* KSnAs (space group P63mc), holes: HSE06 + spin-orbit coupling Seebeck coefficient at 600 K (doping 1e+18 per cm³) 528 μV/K, Seebeck coefficient at 600 K (doping 1e+19 per cm³) 332 μV/K, Seebeck coefficient at 600 K (doping 1e+20 per cm³) 153 μV/K, Seebeck coefficient at 600 K (doping 1e+21 per cm³) 36 μV/K
* SrZn2GaSi (space group #107): MACE-MPA-0 (machine-learned potential) shear modulus (Hill average) 35.68 GPa, Young's modulus (Hill average) 87.74 GPa, elastic constant C11 103.5 GPa, elastic constant C12 14.90 GPa, elastic constant C13 38.88 GPa, elastic constant C33 95.96 GPa
* Mg3TiPd12 (space group P4/mmm): DFT (r2SCAN) elastic constant (C11) 183 GPa, elastic constant (C12) 140 GPa, elastic constant (C13) 135 GPa, elastic constant (C33) 183 GPa, elastic constant (C44) 74.5 GPa, elastic constant (C66) 81.2 GPa
* Rb2MgVF6 (space group #225): r2SCAN+U net moment 0.30 μB/atom